Calculated properties

Compound & Space group & Functional & Remark & net magnetic moment μ [μ_B/atom] \\
\hline
Cr3OsO8 & C2/m & r²SCAN & - & 0.00 \\
RhSbTe & Pca21 & r²SCAN & - & 0.00 \\
rhombohedral BaCu & R-3m, rhombohedral & r²SCAN & - & 0.00 \\
orthorhombic YGeSi & Cmcm, orthorhombic & r²SCAN+rVV10 & - & 0.00 \\
cubic Li3Bi & Pm-3n, cubic & r²SCAN & - & 0.00 \\
BaPb2BrF5 & P4/mmm & r²SCAN+rVV10 & - & 0.00 \\
Ni2CoGa & P4/mmm & r²SCAN & - & 0.55 \\
tetragonal PaNiAsN & P4/nmm, tetragonal & r²SCAN & the magnetic order is undecided & 0.00 \\